First-principles data

VCuPd2 (P4/mmm, No. 123)
functional: DFT-HSE06
volume of the conventional unit cell: 54.58 Å³
number of formula units Z: 1

Y6V4Rh13 (Im-3m, No. 229)
functional: DFT-PBE
volume of the conventional unit cell (Z = 2): 822.9 Å³

Cs3As5O9 (P31m, No. 157)
functional: DFT-r2SCAN
volume of the conventional unit cell: 385.7 Å³
number of formula units Z: 1
volume per atom: 22.69 Å³

ZnCoS2 (R3m, No. 160)
functional: r²SCAN+rVV10
volume of the conventional unit cell (hexagonal axes): 447.1 Å³
number of atoms in the cell: 24
volume per atom: 18.63 Å³